1. Hf3Pd4As4 (space group Pm), p-type carriers: HSE06 + SOC Seebeck coefficient α for a doping density of 1e+18/cm³ at room temperature -13 uV/K, Seebeck coefficient α for a doping density of 1e+19/cm³ at room temperature -12 uV/K, Seebeck coefficient α for a doping density of 1e+20/cm³ at room temperature -7 uV/K, Seebeck coefficient α for a doping density of 1e+21/cm³ at room temperature 20 uV/K
2. V3Cr3Sb2 (space group R32): PBEsol+DMFT long-time d-shell moment in the paramagnet (maximum over sites) 0.341 μB, maximum instantaneous local moment of a d shell 2.058 μB, quasiparticle mass enhancement 1.368
3. Hf5Fe3 (space group P4/mmm): r2SCAN + SOC magnetocrystalline anisotropy K 7.27 MJ/m³, magnetic hardness parameter 9.38, theoretical (BH)_max 21 kJ/m³, μ₀M_spin 0.32 T
4. TiIrAu (space group Cmcm): DFT (r2SCAN) shortest Ti–Ir bond length 2.64 Å, first-neighbor distance r(Au–Au) 2.74 Å
5. SrAu2SnS4 (space group I222): r2SCAN+rVV10 electron effective mass parallel to the layers 0.36 mₑ, density of states effective mass for electrons 0.41 mₑ, effective conduction band density of states (300 K) 6.6e+18 per cm³, energy offset of the second conduction band from the first 1.21 eV, effective mass of holes 0.60 mₑ, in-plane hole effective mass m*h,∥ 0.87 mₑ
6. NbRu5Si4 (space group P4/mmm): PET-OMAD-S (machine-learned potential) mean atomic volume 12.9 Å^3/atom
7. SrHI3O9 (space group P21/c), r2SCAN-optimized structure: DD-RSH-CAM with spin-orbit coupling calculated band gap Eg 6.02 eV
8. wolframite-type GaTaO4 (space group P2/c), n-type carriers: r2SCAN + SOC Seebeck coefficient α for a doping density of 1e+18/cm³ at 600 K -691 uV/K, Seebeck coefficient α for a doping density of 1e+19/cm³ at 600 K -494 uV/K, Seebeck coefficient α for a doping density of 1e+20/cm³ at 600 K -302 uV/K, Seebeck coefficient α for a doping density of 1e+21/cm³ at 600 K -141 uV/K
9. Ba2VN3 (space group Cmce): DFT (r2SCAN) formation energy -1.30 eV per atom
10. CuSi (space group Immm), at 2.5 gigapascals: hybrid DFT (HSE06) DOS near EF (about ±0.2 eV) 0.192 states/eV per atom, Fermi velocity averaged over the Fermi surface 10.03 10⁵ m/s
11. MoOF (space group C2/m): r2SCAN+U+rVV10 mh* (DOS) 6.3 mₑ, hole effective density of states (Nv) at room temperature 4e+20 per cm³, ΔE to next VB (same spin) 0.48 eV
12. NbV3Pd8 (space group C2/m), in the Ta3NbPd8 lattice: DFT (r2SCAN) (remark: doubtful) lowest ω_opt(Γ) (< 0 if imaginary) 78.74 cm^-1
13. LiCa2SiN3 (space group P21/c), 300 K: DFT (r2SCAN) phonon thermal conductivity along the a axis 2.6 W/m·K, κL along b 3.3 W/m·K, c-axis lattice thermal conductivity 4.5 W/m·K
14. L12 Fe3Pt: DFT (r2SCAN) scattering efficiency of the strongest Raman-active phonon 0 ×10⁻⁹ per cm per sr, total Raman scattering efficiency 0 ×10⁻⁹ per cm per sr
15. Sc4C2BiAs (space group P-6m2): DFT (r2SCAN) mean atomic volume 17.7 Å^3/atom
16. CaAl2As2 (space group R-3m): hybrid DFT (HSE06) calculated band gap Eg 0.73 eV
17. Li2Ca3N6 (space group Pmma): DFT (r2SCAN) elastic tensor component C11 132 GPa, elastic tensor component C12 27.4 GPa, elastic tensor component C13 27.6 GPa, elastic tensor component C22 151 GPa, elastic tensor component C23 58.4 GPa, elastic tensor component C33 151 GPa
18. GeSi2As4 (space group I-42m), 300 K: DFT (r2SCAN) phonon thermal conductivity along the a axis 16 W/m·K, κL along b 16 W/m·K, c-axis lattice thermal conductivity 14 W/m·K
19. RbMgInBr6 (space group P312): PBEsol+D3(BJ) calculated band gap Eg 2.83 eV
20. HfTi2Mn (space group Immm): DFT (r2SCAN) elastic tensor component C44 78.4 GPa, elastic tensor component C55 70.9 GPa, elastic tensor component C66 51.8 GPa
21. Mn2CoPtNi2 (space group P4mm): PET-OMat-S (machine-learned potential) lowest ω_opt(Γ) (< 0 if imaginary) 99.03 cm^-1
22. C24H26N8 (space group P-1): r2SCAN+rVV10 CBM effective mass 4.70 mₑ
23. La3RhIn2Al3 (space group P-62m): DFT (r2SCAN) per-atom electron population of the occupied La(5d) states 2.2, lanthanum 5d band centre (filled states only, Fermi level at zero) -1.92 eV, per-atom electron population of the occupied La(4f) states 0.1, lanthanum 4f band centre (filled states only, Fermi level at zero) -1.54 eV, per-atom electron population of the occupied Rh(4d) states 8.3, rhodium 4d band centre (filled states only, Fermi level at zero) -2.52 eV
24. YP5 (space group P21/m), hole trapped by its own lattice distortion: DFT (r2SCAN) (remark: no self-trapped carrier was found) energy gain upon self-trapping 0.00 eV
25. PbMgSn3Se2Te3 (space group Amm2), ε_biax = +1% in the (001) plane: hybrid DFT (HSE06) calculated lowest direct bandgap 0.671 eV
26. FeIrSn (space group F-43m): DFT (r2SCAN) maximum magnetic moment on an individual atom 3.19 μB, magnetization 0.63 T, modulus of the electron spin polarization P(EF) 65 %, energy of the lowest non-ferromagnetic order relative to the ferromagnetic state 125 meV per magnetic atom
27. Sr6RhGa2 (space group P31m), neutral V(Ga) center, 27-atom supercell: DFT-PBEsol DOS near EF (about ±0.4 eV) 0.780 states/eV per atom
28. Cu4Au4Zn3 (space group Immm): DFT (r2SCAN) R at λ = 450 nm 52 %, R at λ = 550 nm 76 %, R at λ = 633 nm 86 %, R at λ = 650 nm 87 %
29. Sc3Zr2S8 (space group C2/m): DFT (r2SCAN) average Sc Bader charge 1.85 e, average Zr Bader charge 2.13 e, average S Bader charge -1.23 e
30. NiP2O6 (space group C2/c), 600 K: r2SCAN+U wavenumber below which vibrational modes carry 50% of the heat current 94 cm^-1, wavenumber below which vibrational modes carry 90% of the heat current 539 cm^-1
31. Hf2N (1 0 1) (space group P42/mnm): DFT (r2SCAN) E_vac − EF 3.29 eV
32. FePd2Pt3 (space group Cmmm): DFT (r2SCAN) Drude plasma frequency 5.60 eV, rms electron group velocity at EF 5.27 ×10⁵ m/s, interconnect figure of merit ρλ 9.64 ×10⁻¹⁶ Ω m², lowest Drude plasma frequency 4.58 eV, highest plasma frequency ωp in any direction 6.26 eV, product of bulk resistivity and mean free path (ρ0λ) along the optimal axis 7.81 ×10⁻¹⁶ Ω m²